Computed values

Ta2O5 [Cmmm], (010) face, 13.0 Å slab | PBE (remark: doubtful: it includes the strain energy of another functional's geometry) | surface energy 0.58 J/m2
PdNiSi2 [Pmn21], (010) surface, 10.9 Å film | SevenNet-l3i5 (machine-learned potential) | surface energy 1.27 J/m2
LaBi2 [I4/mmm], (112) face | r²SCAN+rVV10 | surface energy 0.63 J/m2
CsRh2As2 [I4/mmm], (001) surface, another cut | r²SCAN+rVV10 | surface energy 0.68 J/m2
alpha-PbO2 [Pbcn], (110) face | r²SCAN+rVV10 | surface energy 1.13 J/m2
B19 MoPt, (001) face, 19.7 Å slab | EAM (force field) | surface energy 2.08 J/m2
TiFeOsSi [F-43m], (311) face, non-spin-polarized | r2SCAN (remark: may be polar) | surface energy 3.30 J/m2
Mo2CoNi [Pmmm], (110) face, 8.6 Å slab | PBEsol (remark: doubtful: it includes the strain energy of another functional's geometry) | surface energy 2.80 J/m2
YPb2 [Cmcm], (021) surface | r2SCAN | surface energy 0.74 J/m2
B3 MgO, (110) face, 4.9 Å slab | PBE | surface energy 1.34 J/m2; vs measured: MgO (Fm-3m): mean surface energy 1 J/m² (298 K, in vacuum)
SmSCl [Pmmn], (001) face | vdW-DF-cx | surface energy 0.13 J/m2
LaYO3 [C2/m], (001) surface, 11.4 Å film | r2SCAN | surface energy 0.84 J/m2